Simulation summary

DFT-r2SCAN predicts that Cu3VTe2S2 in Cmm2 has a C44 of 20.3 GPa, a C55 of 19.4 GPa and a C66 of 27.7 GPa.
DFT (LDA) predicts that Pb2SeBr2 in R-3m, no. 166 has a bulk modulus B0 of 27 GPa.
r2SCAN+rVV10 predicts that ScInF6 in R-3, no. 148 has a CB to CB+1 separation ΔE at the CBM k-point of 1.15 eV, a closest approach in energy of the top valence band to the next lower band around the VBM of 0.00 eV, a smallest principal effective mass of holes of 9.46 m_e, a hole effective mass in the heaviest direction of 10.84 m_e, a splitting between the spin-up and spin-down valence band maxima of 0.00 eV and a VB1–VB2 splitting at the VBM of 0.07 eV.
r2SCAN+rVV10 predicts that TlCu2Br8 in P-1, no. 2 has an EFG Vzz (Tl) of 4.54 ×10²¹ V/m² and an EFG asymmetry (Tl) of 0.56.
DFT-r2SCAN predicts that Ba2Ge5N8 in Pmn21, no. 31 has a me* (DOS) of 0.29 m_e, a CB effective density of states at 300 K of 3.9e+18 cm^-3, an energy of the next conduction band above the lowest one of 0.62 eV, an effective mass of a hole (m*h) of 1.6 m_e, a hole DOS mass mdh of 7.0 m_e and a NV (300 K) of 4.7e+20 cm^-3.
DFT-r2SCAN gives NiAs-type PtSn in P63/mmc, no. 194 a F_vib(50 K) of 21 meV/atom, a F_vib(100 K) of 14 meV/atom, a F_vib(200 K) of -12 meV/atom, a F_vib(298 K) of -50 meV/atom, a F_vib(600 K) of -211 meV/atom and a F_vib(1000 K) of -484 meV/atom.
HSEsol predicts that an atomically thin sheet of Sb6STe8 has a calculated widest DOS gap near the Fermi level EF of 1.050 eV and a calculated electronic gap between occupied and empty levels of 1.050 eV.
r2SCAN+rVV10 predicts that BiAsTe3 in P21/m, no. 11 (remark: has imaginary modes) has a largest imaginary phonon frequency of -43 cm⁻¹, a maximum phonon frequency of 197 cm⁻¹ and a frequency of the uppermost LO branch as q → 0 of 196 cm⁻¹.